Computed values

1. CsAcTeSe (R3m): LAK volume of the unit cell (hexagonal axes) 528.4 Å³, number of formula units Z 3
2. ordered Cs0.5Rb0.5BrCl2 (R-3m): r2SCAN+rVV10 cell volume V (hexagonal axes) 733.5 Å³, number of atoms in the cell 24
3. Nb6As5P (C2): PBE conventional cell volume (Z = 2) 417.4 Å³
4. K5AgTe3 (P-62m): LDA unit-cell volume (9 atoms) 361.3 Å³